DFT results

| Compound | Symmetry | Case | Method | Energy relative to the unstrained cell [meV/atom] | Shear stress [GPa] |
|---|---|---|---|---|---|
| ordered Cd$_{0.5}$Zn$_{0.5}$Te | #160 | [1$\bar{1}$00], [0001] shear strain component = +6.75% | DFT-r2SCAN | 6.911 | 1.024 |